Calculated properties

demicheleite-(Br) (bismuth sulfobromide) (Pnma, #62); CHGNet 0.3.0+D3(BJ) (machine-learned potential) (remark: doubtful: it relaxed to a cell whose proportions differ from the given one's by over 8%); unit cell volume 302.4 Å³; number of atoms in the cell 12
MgTiPdIn (P4mm, #99); HSE06; conventional cell volume (4 atoms) 72.93 Å³; volume per atom 18.23 Å³
TiAl3-type TaGa3; r²SCAN; unit-cell volume 124.4 Å³; number of formula units Z 2
CaNiSi2 (R-3m, #166); PBEsol; cell volume (hexagonal axes, 12 atoms) 204.2 Å³